Within r2SCAN with spin–orbit coupling, mobile electrons in trigonal AgScP₂S₆ (space group P3̄1c, trigonal) is found to have a thermoelectric power at 600 K and a carrier density of 1e+18 cm⁻³ of -777 uV/K, a thermoelectric power at 600 K and a carrier density of 1e+19 cm⁻³ of -579 uV/K, a thermoelectric power at 600 K and a carrier density of 1e+20 cm⁻³ of -380 uV/K and a thermoelectric power at 600 K and a carrier density of 1e+21 cm⁻³ of -176 uV/K. Hole transport in monoclinic Ba₃SrCa₂Te₆ (space group C2/m, monoclinic) was studied in r2SCAN with spin–orbit coupling, where its thermoelectric power at 600 K and a carrier density of 1e+18 cm⁻³ equals 559 uV/K, its thermoelectric power at 600 K and a carrier density of 1e+19 cm⁻³ equals 362 uV/K, its thermoelectric power at 600 K and a carrier density of 1e+20 cm⁻³ equals 181 uV/K and its thermoelectric power at 600 K and a carrier density of 1e+21 cm⁻³ equals 54 uV/K. Within HSE06 with spin–orbit coupling, hole transport in tetragonal Ag₂AlBSe₄ (space group I4̄, tetragonal) is found to have a thermoelectric power at 600 K and a carrier density of 1e+18 cm⁻³ of 733 uV/K, a thermoelectric power at 600 K and a carrier density of 1e+19 cm⁻³ of 535 uV/K, a thermoelectric power at 600 K and a carrier density of 1e+20 cm⁻³ of 339 uV/K and a thermoelectric power at 600 K and a carrier density of 1e+21 cm⁻³ of 157 uV/K. Within HSE06 with spin–orbit coupling, hole transport in tetragonal CuGa₂AsSe₂ (space group I4̄m2, tetragonal) is found to have a thermoelectric power at 600 K and a carrier density of 1e+18 cm⁻³ of 593 uV/K, a thermoelectric power at 600 K and a carrier density of 1e+19 cm⁻³ of 397 uV/K, a thermoelectric power at 600 K and a carrier density of 1e+20 cm⁻³ of 218 uV/K and a thermoelectric power at 600 K and a carrier density of 1e+21 cm⁻³ of 89 uV/K. Hole transport in orthorhombic Zn₂NI (space group Pnma, orthorhombic) was studied in r2SCAN with spin–orbit coupling, where its thermoelectric power at 600 K and a carrier density of 1e+18 cm⁻³ equals 742 uV/K, its thermoelectric power at 600 K and a carrier density of 1e+19 cm⁻³ equals 544 uV/K, its thermoelectric power at 600 K and a carrier density of 1e+20 cm⁻³ equals 348 uV/K and its thermoelectric power at 600 K and a carrier density of 1e+21 cm⁻³ equals 167 uV/K. Mobile electrons in B-tantalum pentoxide was studied in r2SCAN with spin–orbit coupling, where its thermoelectric power at 600 K and a carrier density of 1e+18 cm⁻³ equals -800 uV/K, its thermoelectric power at 600 K and a carrier density of 1e+19 cm⁻³ equals -602 uV/K, its thermoelectric power at 600 K and a carrier density of 1e+20 cm⁻³ equals -404 uV/K and its thermoelectric power at 600 K and a carrier density of 1e+21 cm⁻³ equals -207 uV/K. Within r2SCAN with spin–orbit coupling, mobile electrons in orthorhombic rubidium peroxide (space group Immm, orthorhombic) is found to have a thermoelectric power at 600 K and a carrier density of 1e+18 cm⁻³ of -599 uV/K, a thermoelectric power at 600 K and a carrier density of 1e+19 cm⁻³ of -401 uV/K, a thermoelectric power at 600 K and a carrier density of 1e+20 cm⁻³ of -211 uV/K and a thermoelectric power at 600 K and a carrier density of 1e+21 cm⁻³ of -63 uV/K. Within HSE06 with spin–orbit coupling, holes in alpha-Sn2P2O7 (space group P21/c) is found to have a thermoelectric power at 600 K and a carrier density of 1e+18 cm⁻³ of 729 uV/K, a thermoelectric power at 600 K and a carrier density of 1e+19 cm⁻³ of 531 uV/K, a thermoelectric power at 600 K and a carrier density of 1e+20 cm⁻³ of 334 uV/K and a thermoelectric power at 600 K and a carrier density of 1e+21 cm⁻³ of 150 uV/K. Hole transport in orthorhombic Mg₃HgSe₄ (space group Pmn2₁, orthorhombic) was studied in r2SCAN with spin–orbit coupling, where its thermoelectric power at 600 K and a carrier density of 1e+18 cm⁻³ equals 671 uV/K, its thermoelectric power at 600 K and a carrier density of 1e+19 cm⁻³ equals 473 uV/K, its thermoelectric power at 600 K and a carrier density of 1e+20 cm⁻³ equals 279 uV/K and its thermoelectric power at 600 K and a carrier density of 1e+21 cm⁻³ equals 110 uV/K. Within r2SCAN with spin–orbit coupling, mobile electrons in rhombohedral SrHgO₂ (space group R3̄m, rhombohedral) is found to have a thermoelectric power at 600 K and a carrier density of 1e+18 cm⁻³ of -578 uV/K, a thermoelectric power at 600 K and a carrier density of 1e+19 cm⁻³ of -383 uV/K, a thermoelectric power at 600 K and a carrier density of 1e+20 cm⁻³ of -215 uV/K and a thermoelectric power at 600 K and a carrier density of 1e+21 cm⁻³ of -122 uV/K. Mobile electrons in rhombohedral Na₃CaMg₃AlF₁₄ (space group R3̄m, rhombohedral) was studied in HSE06 with spin–orbit coupling, where its thermoelectric power at 600 K and a carrier density of 1e+18 cm⁻³ equals -509 uV/K, its thermoelectric power at 600 K and a carrier density of 1e+19 cm⁻³ equals -313 uV/K and its thermoelectric power at 600 K and a carrier density of 1e+20 cm⁻³ equals -133 uV/K. Within r2SCAN with spin–orbit coupling, hole transport in rhombohedral Cd₄ZnO₅ (space group R3m, rhombohedral) (remark: The undoped crystal's own electrons and holes change the coefficient by 10 μV/K or more up to 10¹⁹ per cm³ at 300 K, up to 10²⁰ at 600 K and up to 10²⁰ at 900 K, and the second set's often at heavier doping and lower temperature too. Those values, of which some even have their sign reversed, hang on the gap, and on giving electrons and holes the same relaxation time. r2SCAN usually makes a gap too narrow) is found to have a thermoelectric power at 600 K and a carrier density of 1e+18 cm⁻³ of -120 uV/K, a thermoelectric power at 600 K and a carrier density of 1e+19 cm⁻³ of -81 uV/K, a thermoelectric power at 600 K and a carrier density of 1e+20 cm⁻³ of 263 uV/K and a thermoelectric power at 600 K and a carrier density of 1e+21 cm⁻³ of 168 uV/K. Mobile electrons in O1-nickel dioxide (space group P3̄m1, trigonal) was studied in HSE06 with spin–orbit coupling, where its thermoelectric power at 600 K and a carrier density of 1e+18 cm⁻³ equals -728 uV/K, its thermoelectric power at 600 K and a carrier density of 1e+19 cm⁻³ equals -530 uV/K, its thermoelectric power at 600 K and a carrier density of 1e+20 cm⁻³ equals -334 uV/K and its thermoelectric power at 600 K and a carrier density of 1e+21 cm⁻³ equals -155 uV/K. Hole transport in brannerite-type magnesium metavanadate was studied in HSE06 with spin–orbit coupling, where its thermoelectric power at 600 K and a carrier density of 1e+18 cm⁻³ equals 786 uV/K, its thermoelectric power at 600 K and a carrier density of 1e+19 cm⁻³ equals 587 uV/K, its thermoelectric power at 600 K and a carrier density of 1e+20 cm⁻³ equals 389 uV/K and its thermoelectric power at 600 K and a carrier density of 1e+21 cm⁻³ equals 195 uV/K. Within HSE06, holes in KPrS2 (space group R-3m) is found to have a thermoelectric power at 600 K and a carrier density of 1e+18 cm⁻³ of 681 uV/K, a thermoelectric power at 600 K and a carrier density of 1e+19 cm⁻³ of 484 uV/K, a thermoelectric power at 600 K and a carrier density of 1e+20 cm⁻³ of 292 uV/K and a thermoelectric power at 600 K and a carrier density of 1e+21 cm⁻³ of 145 uV/K. Within HSE06 with spin–orbit coupling, hole transport in orthorhombic Ba₂BiVO₆ (space group Cmc2₁, orthorhombic) is found to have a thermoelectric power at 600 K and a carrier density of 1e+18 cm⁻³ of 743 uV/K, a thermoelectric power at 600 K and a carrier density of 1e+19 cm⁻³ of 544 uV/K, a thermoelectric power at 600 K and a carrier density of 1e+20 cm⁻³ of 345 uV/K and a thermoelectric power at 600 K and a carrier density of 1e+21 cm⁻³ of 140 uV/K.